| Crystal | Space group | Functional | Remark | Result |
|---|---|---|---|---|
| F4 Fe1 K1 | Cmcm | r2SCAN+U | - | conventional cell volume 366.5 Å³; number of atoms in the cell 24; volume per atom 15.27 Å³ |
| Li1 Mg3 | Fm-3m | DFT (PBEsol) | - | conventional cell volume 340.8 Å³; number of formula units Z 4 |
| ThSi2-type PuSi2 | - | PET-OMat-S (machine-learned potential) | not the ground state | conventional cell volume 223.6 Å³; number of formula units Z 4 |
| chalcopyrite AgAlS2 | - | DFT (PBEsol) | - | conventional cell volume (16 atoms) 331.8 Å³; volume per atom 20.74 Å³ |
| CdGa2S4 | I-4 | DFT (LDA) | - | conventional cell volume 299.1 Å³; number of formula units Z 2; volume per atom 21.36 Å³ |
| perovskite KZnF3 | - | DFT (PBEsol) | - | conventional cell volume (5 atoms) 66.37 Å³ |
| Rh3CuSb2 | P-3m1 | r2SCAN+rVV10 | - | conventional cell volume (Z = 1) 93.78 Å³; volume per atom 15.63 Å³ |
| B1 Pd3 V1 | Pm-3m | DFT (PBE) | - | conventional cell volume (Z = 1) 72.35 Å³ |